Simulation summary

Formula, Space group, System, Method, Result
C2H6Zn, P2_1/c, under 3 GPa pressure, PBEsol+D3(BJ), hole conductivity effective mass (directional harmonic mean) 1.470 m0
La3CuSiSe7, P6_3, positive charge carriers (holes), r2SCAN+SOC, absolute Seebeck coefficient S(T = 600 K) at doping level N = 1e+18 cm⁻³ 643 μV/K; absolute Seebeck coefficient S(T = 600 K) at doping level N = 1e+19 cm⁻³ 446 μV/K; absolute Seebeck coefficient S(T = 600 K) at doping level N = 1e+20 cm⁻³ 254 μV/K; absolute Seebeck coefficient S(T = 600 K) at doping level N = 1e+21 cm⁻³ 84 μV/K